With PBEsol+DMFT, we obtain for TiPtGe (P4/nmm) an electronic heat capacity coefficient of 1.677 mJ/(mol K²). Calculations on tetragonal CoNi4 (I4/m) with PBEsol+DMFT yield an electronic heat capacity coefficient of 136.85 mJ/(mol K²). Calculations on tetragonal Ni5InP (P4/mmm) with PBEsol+DMFT yield an electronic heat capacity coefficient of 4.711 mJ/(mol K²). Calculations on orthorhombic Ti3VRu2Si4 (Amm2) (uniaxial strain ε = +1.5% along [010]) with PBEsol+DMFT yield an electronic heat capacity coefficient of 33.70 mJ/(mol K²). With PBEsol+DMFT, we obtain for the (001) surface of Pt5NiCu6 (Immm) (5.7 Å film) an electronic heat capacity coefficient of 27.83 mJ/(mol K²). Calculations on D1a WNi4 with PBEsol+DMFT yield an electronic heat capacity coefficient of 13.730 mJ/(mol K²). With PBEsol+DMFT, we obtain for tetragonal Ru2PtPd (P4/mmm) (in the Fe2PtPd lattice) an electronic heat capacity coefficient of 15.748 mJ/(mol K²). With PBEsol+DMFT, we obtain for orthorhombic Mn14FeAl (Amm2) an electronic heat capacity coefficient of 97.62 mJ/(mol K²).